{"formula": "orthorhombic AlC4Sc3", "sg": "Immm, #71", "xc": "r²SCAN, with independent particles", "extinction coefficient k of the film at 365 nm": 1.59, "n_film(365 nm)": 2.21}
{"formula": "hexagonal NZnZr2", "sg": "P6_3/mmc, #194", "xc": "r²SCAN, with independent particles", "extinction coefficient k of the film at 365 nm": 2.55, "n_film(365 nm)": 2.01}
{"formula": "SrAg2In5", "sg": "Immm", "xc": "r²SCAN, with independent particles", "extinction coefficient k of the film at 365 nm": 3.28, "n_film(365 nm)": 1.30}
{"formula": "triclinic Na2Ni3O5", "sg": "P-1, #2", "xc": "r²SCAN+U with the gap of HSE06, with independent particles", "extinction coefficient k of the film at 365 nm": 0.66, "n_film(365 nm)": 2.76}
{"formula": "cubic Ge2O7Sc2", "sg": "Fd-3m, #227", "xc": "r²SCAN with the gap of HSE06, with independent particles", "extinction coefficient k of the film at 365 nm": 0.00, "n_film(365 nm)": 2.08}
{"formula": "orthorhombic CoO2", "sg": "Pnnm, #58", "xc": "r²SCAN, with independent particles", "extinction coefficient k of the film at 365 nm": 1.63, "n_film(365 nm)": 2.80}
{"formula": "orthorhombic O5PaV", "sg": "Pbcm, #57", "xc": "r²SCAN+rVV10 with the gap of HSE06, with independent particles", "extinction coefficient k of the film at 365 nm": 0.20, "n_film(365 nm)": 2.80}
{"formula": "orthorhombic PdSeSn", "sg": "Pca2_1, #29", "xc": "r²SCAN, with independent particles", "extinction coefficient k of the film at 365 nm": 2.94, "n_film(365 nm)": 2.45}
{"formula": "tetragonal As2GeMg", "sg": "I-42d, #122", "xc": "r²SCAN with the gap of HSE06, with independent particles", "extinction coefficient k of the film at 365 nm": 1.16, "n_film(365 nm)": 3.41}